LiTiO₂ in I4₁/amd / r²SCAN / magnetic moment 0.00 μB per formula unit
KZnAs in P6₃/mmc / r2SCAN+rVV10 / magnetic moment 0.00 μB per formula unit